* tetragonal ordered In0.2Ga0.8As0.8P0.2 [I-4, #82]: r2SCAN unit cell volume 464.4 Å³, number of atoms in the cell 20
* trigonal TlPbSbBr6 [P312, #149]: HSE06 unit cell volume (9 atoms) 359.5 Å³, volume per atom 39.94 Å³